r2SCAN+rVV10 run on CeLa3Na4S8 (R-3m, #166) finished: volume of the conventional unit cell (hexagonal axes) = 1198 Å³, number of formula units Z = 3
PBEsol run on NiRhZn4 (I4/mmm, #139) finished: volume of the conventional unit cell (Z = 2) = 185.8 Å³, volume per atom = 15.48 Å³
LDA+SOC run on Ga2Au2Se3Te (R3m, #160) finished: volume of the conventional unit cell (hexagonal axes, 24 atoms) = 605.0 Å³, volume per atom = 25.21 Å³
MEAM (force field) run on MnFeCo6 (P4/mmm) finished: volume of the conventional unit cell (Z = 1) = 89.96 Å³, volume per atom = 11.24 Å³
PBEsol run on HfTaMnAu9 (I4/mmm) finished: volume of the conventional unit cell = 829.4 Å³, number of atoms in the cell = 48
rev-vdW-DF2 run on H2TeO4 (P212121) finished: volume of the conventional unit cell (28 atoms) = 317.3 Å³
r2SCAN+rVV10 run on ZnInI3 (Pmma) finished: volume of the conventional unit cell = 365.7 Å³, number of atoms in the cell = 10, volume per atom = 36.57 Å³
SevenNet-l3i5 (machine-learned potential) run on Ge2BiSbTe5 (Cm, #8) finished: volume of the conventional unit cell = 594.1 Å³, number of formula units Z = 2
PBEsol run on ScGaIn4N6 (Cm, #8) finished: volume of the conventional unit cell = 346.5 Å³, number of formula units Z = 2, volume per atom = 14.44 Å³
PBEsol run on ZnCd3Se2Te2 (P3m1, #156) finished: volume of the conventional unit cell (8 atoms) = 236.2 Å³
r2SCAN+rVV10 run on Ga2AuRuLa (P4/nmm, #129) finished: volume of the conventional unit cell (Z = 2) = 197.7 Å³, volume per atom = 19.77 Å³
r2SCAN run on Ga3NiSr (I4mm, #107) finished: volume of the conventional unit cell = 191.5 Å³, number of atoms in the cell = 10, volume per atom = 19.15 Å³
optB86b-vdW run on AlGaP2 (P-4m2, #115) finished: volume of the conventional unit cell = 82.40 Å³, number of formula units Z = 1
r2SCAN run on InBPAs (Pmn21, #31) finished: volume of the conventional unit cell = 151.6 Å³, number of atoms in the cell = 8, volume per atom = 18.95 Å³
PBEsol run on half-Heusler CdLiAs finished: volume of the conventional unit cell (Z = 4) = 242.1 Å³
r2SCAN run on Y5N (R-3m) finished: volume of the conventional unit cell (hexagonal axes) = 489.1 Å³, number of formula units Z = 3